Q: What does PET-OMat-S (machine-learned potential) give for Y4InN5 in Immm?
A: The unit-cell volume is 288.7 Å³ and the number of formula units Z is 2.

Task: estimate the PET-OMat-S (machine-learned potential) result for In3BN4 in Pm.
Answer: unit-cell volume 106.3 Å³ and number of formula units Z 1